First-principles data

La<sub>2</sub>Pt<sub>5</sub>Ge [Cm, #8] / DFT-r2SCAN / nearest-neighbour bond length d(Pt–Ge) 2.45 Å / nearest-neighbour bond length d(La–Pt) 2.94 Å
boron carbide [Cm, #8] / r2SCAN+rVV10 / magnetic moment per atom 0.00 μ_B/atom
In<sub>2</sub>Se<sub>2</sub>S [C2/m, #12], selenium-on-indium antisite (SeIn), most favourable growth environment for this defect, position 4i, (x, y, z) = (0.12, 0, 0.44) / r2SCAN+rVV10 with HSE06 band edges (remark: The perfect crystal gains by a distortion that a defect or a carrier set off in another calculation, so it is probably unstable at 0 K, and these numbers are for the undistorted form) / midgap formation energy 0.96 eV
RbCoRuCl<sub>6</sub> [C2, #5] / r2SCAN+U+rVV10 / zz component of the Rb electric-field-gradient tensor in its principal axis system -4.15 ×10²¹ V/m² / asymmetry parameter η of the Rb EFG tensor 0.00 / modulus of the rubidium nuclear quadrupole coupling e²Qq/h 13.4 MHz / maximum rubidium nuclear quadrupole resonance (NQR) frequency 6.69 MHz / zz component of the Co electric-field-gradient tensor in its principal axis system 8.09 ×10²¹ V/m² / asymmetry parameter η of the Co EFG tensor 0.26
(001)-oriented Ba<sub>4</sub>Fe<sub>3</sub>Se<sub>10</sub> surface [P2<sub>1</sub>/c, #14], terminated by Se over Ba / r2SCAN+rVV10 / displacement of surface selenium atoms away from the middle of the slab -0.08 Å
Sc<sub>4</sub>RhGa<sub>12</sub> [Im-3m, #229] / DFT-r2SCAN / average volume of scandium atoms by Bader partitioning 11.7 Å3 / average volume of rhodium atoms by Bader partitioning 20.0 Å3 / average volume of gallium atoms by Bader partitioning 18.4 Å3
ordered Rb<sub>0.5</sub>Na<sub>0.5</sub>Br [R-3m, #166] / DFT-HSE06 / computed band gap E<sub>g</sub> 5.36 eV
CaAgAs [P6<sub>3</sub>mc, #186] / DFT-r2SCAN / zz component of the Ca electric-field-gradient tensor in its principal axis system 0.36 ×10²¹ V/m² / asymmetry parameter η of the Ca EFG tensor 0.00 / modulus of the calcium nuclear quadrupole coupling e²Qq/h 0.351 MHz / maximum calcium nuclear quadrupole resonance (NQR) frequency 0.075 MHz / zz component of the Ag electric-field-gradient tensor in its principal axis system 14.8 ×10²¹ V/m² / asymmetry parameter η of the Ag EFG tensor 0.00
IrIBr<sub>6</sub> [C2/m, #12] / r2SCAN+rVV10 / λ at the reflectance dip 550 nm / reflectivity at the dip 16 %
SrAg<sub>2</sub>(CO<sub>3</sub>)<sub>2</sub> [P-3, #147] / r2SCAN+rVV10 and r2SCAN / frequency of the most intense IR-active phonon 1392 cm⁻¹ / infrared intensity I<sub>IR</sub> of the strongest IR-active phonon 6043 km/mol / total IR intensity 7413 km/mol / highest polar LO phonon frequency 1502 cm⁻¹
Cs<sub>2</sub>Sn(IO<sub>3</sub>)<sub>6</sub> [R-3, #148] / DFT-r2SCAN / vibrational free energy F<sub>vib</sub> at T = 50 K 59 meV per atom / vibrational free energy F<sub>vib</sub> at T = 100 K 56 meV per atom / vibrational free energy F<sub>vib</sub> at T = 200 K 41 meV per atom / vibrational free energy F<sub>vib</sub> at T = 298 K 17 meV per atom / vibrational free energy F<sub>vib</sub> at T = 600 K -92 meV per atom / vibrational free energy F<sub>vib</sub> at T = 1000 K -292 meV per atom
(100)-oriented SrCu<sub>2</sub>S<sub>2</sub> surface [Pnma, #62], terminated by half a layer of Sr over S / DFT-r2SCAN / displacement of surface strontium atoms away from the middle of the slab -0.68 Å